At the SevenNet-l3i5 (machine-learned potential) level, LaCuO3 (space group R-3c) shows a unit cell volume (hexagonal axes, Z = 6) of 353.9 Å³.

According to PBEsol, LiNb3O8 (space group P21/c) has a unit cell volume of 546.5 Å³ and a number of atoms in the cell of 48.

At the MACE-MPA-0 (machine-learned potential) level, Cl8 Li4 Mn1 Na2 (space group I4/mmm) shows a unit cell volume of 620.9 Å³, a number of formula units Z of 2 and a volume per atom of 20.70 Å³.

According to LDA, cadmium chloride (space group R-3m) has a unit cell volume (hexagonal axes) of 210.9 Å³ and a number of formula units Z of 3.

At the PBEsol level, NaCrTiS4 (space group Cm) shows a unit cell volume (14 atoms) of 274.1 Å³.

At the HSE06 level, Ca1 Co2 Zr1 (space group P4/mmm) (remark: doubtful) shows a unit cell volume (Z = 1) of 78.89 Å³.

At the HSE06 level, N6 Nb1 Ta3 V2 (space group P-6) shows a unit cell volume of 126.1 Å³, a number of formula units Z of 1 and a volume per atom of 10.50 Å³.

At the GFN1-xTB (tight binding) level, Al4 As1 Ga1 P4 (space group R3m) shows a unit cell volume (hexagonal axes) of 648.8 Å³ and a number of formula units Z of 3.

At the r²SCAN level, Al3 Sn1 Sr2 (space group R-3m) shows a unit cell volume (hexagonal axes, 18 atoms) of 445.3 Å³.

At the r²SCAN level, Cu5Al2Si (space group Pbam) shows a unit cell volume of 196.8 Å³ and a number of atoms in the cell of 16.

At the r2SCAN+rVV10 level, Sb2 Se2 Te1 (space group R-3m) shows a unit cell volume (hexagonal axes) of 434.1 Å³ and a number of formula units Z of 3.

According to r²SCAN, Ti12Co13ZnAl33 (space group P4/mmm) has a unit cell volume of 814.8 Å³ and a number of formula units Z of 1.

At the r²SCAN level, HfZr2O6 (space group Pca21) shows a unit cell volume (Z = 4) of 406.8 Å³.

At the PBE+D3 level, Cd2 Hg1 Se1 Te2 (space group I-4m2) shows a unit cell volume (Z = 2) of 396.9 Å³.

At the SevenNet-l3i5 (machine-learned potential) level, Au1 O3 Sc1 (space group C2/c) shows a unit cell volume (Z = 4) of 268.1 Å³.

According to PET-OMat-S (machine-learned potential), Cl5 Cs1 Sn2 (space group I4/mcm) has a unit cell volume of 1057 Å³ and a number of formula units Z of 4.

According to rev-vdW-DF2, N3 Nb1 Ti2 (space group Immm) has a unit cell volume (Z = 2) of 119.7 Å³ and a volume per atom of 9.976 Å³.

At the PBEsol level, Sn1 Te5 Zn4 (space group R-3m) shows a unit cell volume (hexagonal axes, Z = 3) of 723.5 Å³ and a volume per atom of 24.12 Å³.

At the r²SCAN level, Pt2ZrIn (space group P63/mmc) shows a unit cell volume of 149.8 Å³, a number of atoms in the cell of 8 and a volume per atom of 18.73 Å³.

According to PBE, L12 Pt3In (space group Pm-3m) has a unit cell volume of 66.41 Å³ and a number of atoms in the cell of 4.

According to r2SCAN+U, Au1 Co1 Mn2 O6 (space group C2/m) has a unit cell volume (20 atoms) of 254.2 Å³.

At the r²SCAN level, C3 In3 Mo4 Zr2 (space group C2/c) shows a unit cell volume of 750.7 Å³ and a number of atoms in the cell of 48.

According to r²SCAN, As4 Pb1 Rh6 (space group P-6m2) has a unit cell volume (Z = 1) of 173.2 Å³ and a volume per atom of 15.75 Å³.

At the SevenNet-0 (machine-learned potential) level, Ir1 Ru1 (space group P4/nmm) shows a unit cell volume of 56.63 Å³ and a number of formula units Z of 2.